Simulation summary

At the r2SCAN level, BiPtMg4 (space group C2/c) shows a CIELAB lightness of 80, a redness (a*) of 1, a CIELAB b* of -1 and a C* value in CIELAB color space of 2.
According to r2SCAN, GaPdLu (space group Pnma) has a CIELAB lightness of 80, a redness (a*) of 1, a CIELAB b* of 15 and a C* value in CIELAB color space of 15.
At the r2SCAN level, ordered Hf0.5Ti0.5P (space group P-3m1) shows a CIELAB lightness of 75, a redness (a*) of 4, a CIELAB b* of 5 and a C* value in CIELAB color space of 6.
At the r2SCAN level, Au3Mg (space group P6_3/mmc) shows a CIELAB lightness of 91, a redness (a*) of -2, a CIELAB b* of 19 and a C* value in CIELAB color space of 19.
At the r2SCAN level, Rh2Ti2La (space group I4/mmm) shows a CIELAB lightness of 77, a redness (a*) of 1, a CIELAB b* of 5 and a C* value in CIELAB color space of 5.
According to r2SCAN, Ni9TiGe2 (space group P4/mmm) has a CIELAB lightness of 83, a redness (a*) of 1, a CIELAB b* of 4 and a C* value in CIELAB color space of 4.
At the r2SCAN level, SnRh2P (space group P2_1/c) shows a CIELAB lightness of 78, a redness (a*) of -2, a CIELAB b* of 4 and a C* value in CIELAB color space of 4.
According to r2SCAN, Zn5Rh6Ge (space group Cmmm) has a CIELAB lightness of 76, a redness (a*) of -2, a CIELAB b* of 0.00 and a C* value in CIELAB color space of 2.
According to r2SCAN, FeCoRh6 (space group P4/mmm) has a CIELAB lightness of 89, a redness (a*) of 0.00, a CIELAB b* of 1 and a C* value in CIELAB color space of 1.
According to r2SCAN, Pd4Ca2As3 (space group I-4m2) has a CIELAB lightness of 73, a redness (a*) of 5, a CIELAB b* of 3 and a C* value in CIELAB color space of 6.
According to r2SCAN, HfBe (space group Cmcm) has a CIELAB lightness of 76, a redness (a*) of 0.00, a CIELAB b* of 12 and a C* value in CIELAB color space of 12.
At the r2SCAN level, Al4ZnAu3Ca2 (space group P-4m2) shows a CIELAB lightness of 84, a redness (a*) of 1, a CIELAB b* of 5 and a C* value in CIELAB color space of 5.
At the r2SCAN level, Zn9Ni2Y (space group I4_1/amd) shows a CIELAB lightness of 80, a redness (a*) of 3, a CIELAB b* of -2 and a C* value in CIELAB color space of 4.
According to r2SCAN, SnAg2Mg3 (space group P4/mmm) has a CIELAB lightness of 93, a redness (a*) of 0.00, a CIELAB b* of 4 and a C* value in CIELAB color space of 4.
According to r2SCAN, AlZnAg4 (space group Cmmm) has a CIELAB lightness of 85, a redness (a*) of 11, a CIELAB b* of 10 and a C* value in CIELAB color space of 15.
At the r2SCAN level, Ag4Zn (space group C2/m) shows a CIELAB lightness of 96, a redness (a*) of -3, a CIELAB b* of 10 and a C* value in CIELAB color space of 10.
At the r2SCAN level, Zn2Rh2La3Si4 (space group Immm) shows a CIELAB lightness of 76, a redness (a*) of -3, a CIELAB b* of 2 and a C* value in CIELAB color space of 3.
At the r2SCAN level, Sc2PdPt3Si4 (space group P-4m2) shows a CIELAB lightness of 73, a redness (a*) of 1, a CIELAB b* of 0.00 and a C* value in CIELAB color space of 1.
At the r2SCAN level, Zn3CoHf (space group P2_1/m) shows a CIELAB lightness of 80, a redness (a*) of 1, a CIELAB b* of 0.00 and a C* value in CIELAB color space of 1.
According to r2SCAN, Zn3CoSc8 (space group P6_3mc) has a CIELAB lightness of 76, a redness (a*) of 3, a CIELAB b* of -1 and a C* value in CIELAB color space of 3.
According to r2SCAN, InRh2Si (space group Pmmn) has a CIELAB lightness of 76, a redness (a*) of -1, a CIELAB b* of 6 and a C* value in CIELAB color space of 6.
At the r2SCAN level, Ti2W2Mn (space group I4/mmm) shows a CIELAB lightness of 78, a redness (a*) of 0.00, a CIELAB b* of 2 and a C* value in CIELAB color space of 2.
According to r2SCAN, AgScTe2O8 (space group Cmmm) has a CIELAB lightness of 45, a redness (a*) of 4, a CIELAB b* of 1 and a C* value in CIELAB color space of 4.
At the r2SCAN level, Sc2ZrNi3Al3 (space group Amm2) shows a CIELAB lightness of 81, a redness (a*) of -2, a CIELAB b* of 2 and a C* value in CIELAB color space of 3.